DFT results

When La4Ir2O9 (P321) is calculated with DFT-HSE06, the cell volume (45 atoms) is 639.9 Å³ and the volume per atom is 14.22 Å³. We ran DFT-r2SCAN on tetragonal BaFe$_4$Ge$_4$ (barium iron germanide) (P4/mmm) and found that its cell volume (Z = 1) is 191.2 Å³. When monoclinic Ni-Co-Pd compound Ni$_2$Co$_3$Pd$_2$ (C2/m) is calculated with DFT-PBEsol, the cell volume (14 atoms) is 164.4 Å³. When monoclinic Ag$_2$GeBr$_6$ (C2/m) is calculated with r²SCAN+rVV10, the cell volume is 492.5 Å³ and the number of atoms in the cell is 18. When monoclinic ordered Ge$_{0.5}$SiSn$_{0.5}$C (Cm) is calculated with DFT (LDA), the cell volume is 175.0 Å³, the number of atoms in the cell is 12 and the volume per atom is 14.59 Å³. We ran r²SCAN+rVV10 on triclinic K$_{12}$(AsO$_5$)(AsO$_4$)$_3$ (P1) and found that its cell volume is 570.2 Å³ and its number of formula units Z is 1. We ran DFT-PBEsol on CsSrCO3F (P-6m2) and found that its cell volume is 121.1 Å³ and its number of formula units Z is 1. When monoclinic K$_3$TaMn$_2$As$_4$ (potassium tantalum manganese arsenide) (Cm) is calculated with r²SCAN+rVV10, the cell volume (20 atoms) is 539.4 Å³. We ran DFT-r2SCAN on tetragonal LaPt$_2$Si$_2$ (lanthanum platinum silicide) (P4/nmm) and found that its cell volume (10 atoms) is 183.0 Å³. We ran DFT-r2SCAN on ScGaBN3 (P-3m1) and found that its cell volume (Z = 2) is 129.1 Å³ and its volume per atom is 10.76 Å³. We ran DFT-PBEsol on orthorhombic ZnSe (zinc selenide) (Cmc2$_1$) and found that its cell volume (8 atoms) is 178.9 Å³. We ran TM on tetragonal SrIr$_2$SiGe (I4mm) and found that its cell volume (Z = 2) is 179.4 Å³. When CuPt-ordered Ga2PAs (R3m) is calculated with DFT-PBEsol, the cell volume (hexagonal axes, 12 atoms) is 261.0 Å³ and the volume per atom is 21.75 Å³. When monoclinic Hg$_3$Zn$_2$S$_3$Se$_2$ (Cm) is calculated with PET-OMat-S (machine-learned potential), the cell volume is 508.1 Å³ and the number of formula units Z is 2. When triclinic TaP$_4$S$_4$Cl$_5$ (P$\bar{1}$) is calculated with r²SCAN+rVV10, the cell volume is 703.9 Å³ and the number of atoms in the cell is 28. When trigonal Sn$_2$ZnS$_3$ (tin zinc sulfide) (P3m1) is calculated with MACE-MPA-0 (machine-learned potential), the cell volume (Z = 1) is 181.9 Å³. When rhombohedral BiSb$_3$STe$_5$ (R3m) is calculated with r²SCAN+rVV10, the cell volume (hexagonal axes, Z = 3) is 948.6 Å³. When P4O8 (C2/c) is calculated with PBE+D3, the cell volume (Z = 4) is 671.0 Å³ and the volume per atom is 13.98 Å³. When tetragonal Sb (I4$_1$/amd) is calculated with DFT-PBEsol, the cell volume is 112.8 Å³ and the number of atoms in the cell is 4. We ran DFT-HSE06 on olivine-type CaYGaO4 (Pnma) and found that its cell volume (Z = 4) is 393.4 Å³ and its volume per atom is 14.05 Å³. When Cs3RbMn2Cl8 (P-3m1) is calculated with r²SCAN+U+rVV10, the cell volume is 488.9 Å³ and the number of formula units Z is 1. We ran DFT-r2SCAN on cubic Ir-Pb compound Ir$_3$Pb$_7$ (Im$\bar{3}$m) and found that its cell volume is 960.4 Å³ and its number of atoms in the cell is 40. When La2MgSb2 (I4/mmm) is calculated with DFT-r2SCAN, the cell volume is 626.0 Å³, the number of atoms in the cell is 20 and the volume per atom is 31.30 Å³. We ran DFT-r2SCAN on Si5S6 (C2/m) and found that its cell volume is 398.8 Å³ and its number of atoms in the cell is 22. We ran DFT (LDA) on Heusler ScCu2Ga (Fm-3m) and found that its cell volume is 219.4 Å³ and its number of formula units Z is 4. When SnGe (Pmma) is calculated with DFT-PBE, the cell volume (4 atoms) is 119.9 Å³ and the volume per atom is 29.98 Å³. We ran PET-OMAD-S (machine-learned potential) on tetragonal SnC (tin carbide) (P$\bar{4}$m2) and found that its cell volume (8 atoms) is 140.0 Å³. We ran DFT-PBEsol on rhombohedral TiV$_2$CrC$_4$ (titanium vanadium chromium carbide) (R3m) and found that its cell volume (hexagonal axes, Z = 3) is 212.3 Å³ and its volume per atom is 8.846 Å³. When trigonal Ta$_2$WSiC$_4$ (P3m1) is calculated with PET-OMAD-S (machine-learned potential), the cell volume is 101.8 Å³ and the number of formula units Z is 1. We ran DFT-r2SCAN on tetragonal TlRuO$_4$ (thallium ruthenium oxide) (I4$_1$/a) and found that its cell volume is 410.9 Å³ and its number of formula units Z is 4. When tetragonal Mg-Al compound MgAl (P4/mmm) is calculated with EAM (force field), the cell volume (2 atoms) is 37.74 Å³. We ran DFT-PBEsol on Fe3Al2Sn (P-3m1) and found that its cell volume (6 atoms) is 75.05 Å³ and its volume per atom is 12.51 Å³.